Computed values

| formula | space group | case | theory | formation energy [eV] |
|---|---|---|---|---|
| AuAg15In4 | P4/mmm | neutral Au_In (site 1 of 2), 40-atom cell, from the pure elements | PET-OMAD-S (machine-learned potential) | 0.1 |